Computed values

formula	space group	method	mean bond length between the Co site and its 12 nearest neighbours [Å]
Co2NiPd3	C2/m, no. 12	PBEsol	2.616